DFT results

In4SnTe7 (Pmn21, no. 31) by r2SCAN+rVV10 => shear modulus 9 GPa, Young's modulus 23 GPa
HoAgS2 (P43212, no. 96) by DFT (r2SCAN) (remark: 4f levels left out) => energy above hull 0.0 meV/atom, density 6.26 g/cm³
La2PdSi3 (P6/mmm), neutral La interstitial, 24-atom cell by rMGGAC => density of states within about 0.4 eV of the Fermi level 0.374 states/eV per atom
ScInSe3 (P21/m, no. 11) by DFT (r2SCAN) => mean electron effective mass 0.25 m_e
K2TbTmS4 (P2/m) by r2SCAN+rVV10 shifted to the HSE06 gap => refractive index at 589 nm (perpendicular to the ab plane) 2.17, refractive index at 589 nm (along b) 2.30, refractive index at 589 nm (along a) 2.30
Hf5S8 (C2/m, no. 12) by DFT (r2SCAN) => colour CIELAB (L*) 48, colour CIELAB (a*) 18, colour CIELAB (b*) -10, colour CIELAB (C*) 20
Zr2TiAl3 (P63/mmc) by DFT (r2SCAN) => mean Bader basin volume (Zr) 18.0 Å³, mean Bader basin volume (Ti) 14.0 Å³, mean Bader basin volume (Al) 20.2 Å³
BaSr7CoFe7O24 (R3m, no. 160) by r2SCAN+U => nearest neighbours (Fe–O) 1.91 Å, nearest neighbours (Co–O) 1.93 Å, nearest neighbours (Sr–O) 2.67 Å, nearest neighbours (Ba–O) 2.77 Å